Calculated properties

Within PBEsol, quasi-harmonic to first order, at constant pressure, with the electrons' part, if any, Cr4AlB4 (space group Immm) is found to have a PBEsol specific heat at constant pressure at 300 K of 156.6 J/(mol K). Eu3ErGa2 (space group Pmc21) was studied in r2SCAN, quasi-harmonic to first order, at constant pressure, with the electrons' part, if any, where its heat capacity at constant pressure at 300 K (r2SCAN) equals 153.6 J/(mol K). Within GGA-PBEsol, rock-salt NbC is found to have an orientation-averaged linear thermal expansion coefficient αL(300 K) of 5.377 ppm/°C, a Grüneisen parameter at 300 K of 1.858, a CP(T = 300 K) of 37.32 J/(mol K) and an absolute entropy at 298.15 K of 34.06 J/(mol K). Measurements on it find a linear thermal expansion coefficient of 6.65 10⁻⁶/K (293 to 1373 K), a heat capacity of 36.74 J/(mol K) (296.11 K) and a standard entropy of 8.9 cal/(mol K) (298 K). Within PET-OMAD-S (machine-learned potential), CaSr2Bi2 (space group P-3m1) is found to have a frequency of the lowest Γ-point optical mode (negative values denote imaginary frequencies) of 53.12 1/cm, an orientation-averaged linear thermal expansion coefficient αL(300 K) of 14.23 ppm/°C, a basal-plane linear expansion coefficient α⊥ at 300 K of 23.95 ppm/°C, an αc at 300 K of -5.215 ppm/°C, a Grüneisen parameter at 300 K of 1.149 and a CP(T = 300 K) of 124.30 J/(mol K). Within PET-OMAD-S (machine-learned potential), AlB2-type ZrB2 (2.5 GPa) is found to have an absolute entropy at 298.15 K of 37.77 J/(mol K). When ZrB2 (P6/mmm) at ambient pressure is measured, the standard entropy is 35.94 J/(mol K) (single crystal, 298.15 K, adiabatic calorimetry). Within PET-OMAD-S (machine-learned potential), ilmenite-type MgSnO3 (space group R-3) is found to have an orientation-averaged linear thermal expansion coefficient αL(300 K) of 7.711 ppm/°C, a Grüneisen parameter at 300 K of 1.212, a CP(T = 300 K) of 95.90 J/(mol K) and an absolute entropy at 298.15 K of 84.70 J/(mol K). Within PET-OMAD-S (machine-learned potential), ordered ZnS0.5Te0.5 (space group R3m) is found to have an absolute entropy at 298.15 K of 71.46 J/(mol K). TlCuBe2Te4 (space group I-4) was studied in PBEsol, harmonic, where its PBEsol ω_upper/ω_lower of the first phonon gap (1 if gapless) equals 2.31, its harmonic ZPVE at the GGA-PBEsol level equals 34.9 meV atom⁻¹ and its harmonic lattice entropy at 298 K from PBEsol phonons equals 292.0 J/(mol K). Within PBEsol, quasi-harmonic to first order, at constant pressure, ThS2 (space group Fm-3m) is found to have a PBEsol specific heat at constant pressure at 300 K of 70.2 J/(mol K). Measurements on ThS2 (PbCl2 type, Pnma) find a heat capacity of 16.8 cal/(mol K) (298 K, sample composition ThS1.974). Within PET-OMAD-S (machine-learned potential), rock-salt ScN is found to have an orientation-averaged linear thermal expansion coefficient αL(300 K) of 7.952 ppm/°C, a Grüneisen parameter at 300 K of 1.650, a CP(T = 300 K) of 37.84 J/(mol K) and an absolute entropy at 298.15 K of 29.60 J/(mol K). When it is measured, the linear thermal expansion coefficient is 8.4 10⁻⁶/K (face-centred cubic, 293 to 1343 K), the heat capacity is 37 J/(mol K) and the standard entropy is 29.7 J/(mol K) (cubic, 298 K). Within PET-OMAD-S (machine-learned potential), rock-salt KCl (space group Fm-3m) (at 8 GPa) is found to have an orientation-averaged linear thermal expansion coefficient αL(300 K) of 10.27 ppm/°C, a Grüneisen parameter at 300 K of 1.038, a CP(T = 300 K) of 47.46 J/(mol K) and an absolute entropy at 298.15 K of 68.26 J/(mol K). Experiment gives KCl (Fm-3m) at ambient pressure a Grüneisen parameter of 1.6 (298 K, thermal expansion), a heat capacity of 51.3 J/(mol K) (298 K) and a standard entropy of 83 J/(mol K) (298 K). Experiment gives KCl (sylvite, Fm-3m) at ambient pressure a linear thermal expansion coefficient of 36 10⁻⁶/K. IrCuAl2 (space group P-6m2) was studied in GGA-PBEsol, where its frequency of the lowest Γ-point optical mode (negative values denote imaginary frequencies) equals 84.01 1/cm, its orientation-averaged linear thermal expansion coefficient αL(300 K) equals 11.62 ppm/°C, its basal-plane linear expansion coefficient α⊥ at 300 K equals 12.28 ppm/°C, its αc at 300 K equals 10.29 ppm/°C, its Grüneisen parameter at 300 K equals 2.007 and its CP(T = 300 K) equals 94.40 J/(mol K). RuRhSb2 (space group P21/m) (element: Sb) was studied in r2SCAN, harmonic, where its high-to-low edge ratio of the lowest-lying vibrational band gap at the r2SCAN level (1 if no gap opens) equals 1, its zero-point energy EZP from r2SCAN phonons equals 29.0 meV atom⁻¹, its S_vib(298 K, r2SCAN) equals 137.2 J/(mol K), its r2SCAN Sb-projected mean phonon frequency ⟨ω⟩ equals 153 1/cm, its r²SCAN average force constant of antimony equals 185 N/m and its RMS displacement of Sb along one axis at 0 K (r2SCAN) equals 0.0323 Å. Ca2Al2(B2O5)(BO3)2 (space group P-1) was studied in r2SCAN, harmonic, at constant volume, where its harmonic phonon specific heat Cph at 298 K using the r2SCAN functional equals 287 J/(mol K). RuCoGa2 (space group P4/mmm) was studied in PET-OMAD-S (machine-learned potential), where its frequency of the lowest Γ-point optical mode (negative values denote imaginary frequencies) equals 143.0 1/cm, its orientation-averaged linear thermal expansion coefficient αL(300 K) equals 11.37 ppm/°C, its Grüneisen parameter at 300 K equals 2.096, its CP(T = 300 K) equals 95.32 J/(mol K) and its absolute entropy at 298.15 K equals 121.68 J/(mol K). Cs2LiYBr6 (space group Fm-3m) was studied in PBEsol, harmonic, where its harmonic lattice entropy at 298 K from PBEsol phonons equals 513 J/(mol K), its lowest cell-doubling zone-boundary phonon frequency from PBEsol (imaginary frequencies given as negative) equals 18 1/cm, its highest Γ-point phonon frequency without LO-TO splitting (PBEsol) equals 223 1/cm, its PBEsol mean phonon frequency ⟨ω⟩ equals 93 1/cm, its harmonic ZPVE at the GGA-PBEsol level equals 17.2 meV atom⁻¹ and its top-to-bottom frequency ratio of the lowest-lying gap in the PBEsol phonon spectrum (1 when there is no gap) equals 1.37. D022 TiAl3 was studied in PET-OMAD-S (machine-learned potential), where its absolute entropy at 298.15 K equals 91.24 J/(mol K). Experimentally, it has a standard entropy of 94.6 J/(mol K) (γ, 298 K). CaZn5 (space group P6/mmm) was studied in GGA-PBEsol, where its frequency of the lowest Γ-point optical mode (negative values denote imaginary frequencies) equals 74.89 1/cm, its orientation-averaged linear thermal expansion coefficient αL(300 K) equals 20.63 ppm/°C, its basal-plane linear expansion coefficient α⊥ at 300 K equals 23.66 ppm/°C, its αc at 300 K equals 14.59 ppm/°C, its Grüneisen parameter at 300 K equals 1.867 and its CP(T = 300 K) equals 150.00 J/(mol K). Within r2SCAN, quasi-harmonic to first order, at constant pressure, with the electrons' part, if any, BaTb2MgO5 (space group Immm) is found to have a heat capacity at constant pressure at 300 K (r2SCAN) of 189.9 J/(mol K). Within a learned potential, harmonic, on a structure that the potential relaxed and DFT didn't, ordered Cs0.5Rb0.5VF3 (space group Fm-3m) (element: V) is found to have a first phononic band gap edge ratio from a machine-learned interatomic potential (upper/lower, 1 when there is no gap) of 1.09, a zero-point energy from a machine-learned potential of 42.6 meV atom⁻¹, a vibrational contribution to the entropy at T = 298 K (ML potential) of 138.5 J/(mol K), a MLIP-predicted mean vanadium phonon frequency of 259 1/cm and an rms displacement of V along one axis at 298 K from a machine-learned potential of 0.070 Å. La2CBr (space group P63/mmc) was studied in a learned potential, harmonic, at constant volume, on a structure that the potential relaxed and DFT didn't, where its harmonic heat capacity at 298 K by a learned potential equals 92.8 J/(mol K). Within PET-OMAD-S (machine-learned potential), Ta3TiC4 (space group Pm-3m) is found to have an orientation-averaged linear thermal expansion coefficient αL(300 K) of 6.222 ppm/°C, a Grüneisen parameter at 300 K of 1.934, a CP(T = 300 K) of 146.00 J/(mol K) and an absolute entropy at 298.15 K of 155.36 J/(mol K). Li2CdAl2Te5 (space group C2) was studied in a learned potential, harmonic, on a structure that the potential relaxed and DFT didn't, where its first phononic band gap edge ratio from a machine-learned interatomic potential (upper/lower, 1 when there is no gap) equals 1.04, its zero-point energy from a machine-learned potential equals 33.9 meV atom⁻¹ and its vibrational contribution to the entropy at T = 298 K (ML potential) equals 366 J/(mol K). TiCu2Al (space group Fm-3m) (8 GPa) was studied in PET-OMAD-S (machine-learned potential), where its frequency of the lowest Γ-point optical mode (negative values denote imaginary frequencies) equals 151.3 1/cm, its orientation-averaged linear thermal expansion coefficient αL(300 K) equals 11.15 ppm/°C, its Grüneisen parameter at 300 K equals 1.867, its CP(T = 300 K) equals 92.40 J/(mol K) and its absolute entropy at 298.15 K equals 115.04 J/(mol K). YNiSb (space group F-43m) was studied in r2SCAN+rVV10, harmonic, at constant volume, where its harmonic phonon specific heat Cph at 298 K using the r2SCAN functional equals 71.4 J/(mol K). ordered NaAgBr1.5Cl0.5 (space group P4/mmm) was studied in r2SCAN, harmonic, where its high-to-low edge ratio of the lowest-lying vibrational band gap at the r2SCAN level (1 if no gap opens) equals 1, its zero-point energy EZP from r2SCAN phonons equals 18.7 meV atom⁻¹ and its S_vib(298 K, r2SCAN) equals 188.4 J/(mol K). Within GGA-PBEsol, IrCu (space group P4/mmm) is found to have a frequency of the lowest Γ-point optical mode (negative values denote imaginary frequencies) of 171.5 1/cm, an orientation-averaged linear thermal expansion coefficient αL(300 K) of 10.18 ppm/°C, a Grüneisen parameter at 300 K of 2.430, a CP(T = 300 K) of 50.56 J/(mol K) and an absolute entropy at 298.15 K of 73.48 J/(mol K). CuAlO2 (space group R-3m) was studied in PET-OMAD, quasi-harmonic to first order, at constant pressure (on a structure that the potential relaxed and DFT didn't), where its Cp at 300 K (MLIP) equals 72.4 J/(mol K). Within GGA-PBEsol, Mg4H5F3 (space group Imm2) is found to have a mean electronic dielectric constant ε∞ of 2.943, an orientation-averaged linear thermal expansion coefficient αL(300 K) of 8.216 ppm/°C, a Grüneisen parameter at 300 K of 0.657, a CP(T = 300 K) of 179.4 J/(mol K), an absolute entropy at 298.15 K of 166.4 J/(mol K) and a long-wavelength refractive index n∞ averaged over polarisation directions of 1.716. B2 CoAl (space group Pm-3m) (at 6 GPa) was studied in GGA-PBEsol, where its orientation-averaged linear thermal expansion coefficient αL(300 K) equals 7.816 ppm/°C, its Grüneisen parameter at 300 K equals 1.590, its CP(T = 300 K) equals 43.10 J/(mol K) and its absolute entropy at 298.15 K equals 40.08 J/(mol K). Experimentally, CoAl (cubic, Pm-3m) at ambient pressure has a standard entropy of 54.4 J/(mol K) (298 K). Within GGA-PBEsol, ReSTe (space group F-43m) is found to have a frequency of the lowest Γ-point optical mode (negative values denote imaginary frequencies) of 85.25 1/cm, an orientation-averaged linear thermal expansion coefficient αL(300 K) of 6.269 ppm/°C, a Grüneisen parameter at 300 K of 0.866, a CP(T = 300 K) of 67.77 J/(mol K) and an absolute entropy at 298.15 K of 88.44 J/(mol K). LaPd3Be2 (space group P6/mmm) was studied in a learned potential, harmonic, on a structure that the potential relaxed and DFT didn't, where its first phononic band gap edge ratio from a machine-learned interatomic potential (upper/lower, 1 when there is no gap) equals 1.4, its zero-point energy from a machine-learned potential equals 41.4 meV atom⁻¹ and its vibrational contribution to the entropy at T = 298 K (ML potential) equals 184.2 J/(mol K).